compound, case, theory, mean electron mass [m_e]
tetragonal perovskite SrSnO3, +1.5% biaxial strain in the (001) plane, r2SCAN, 0.29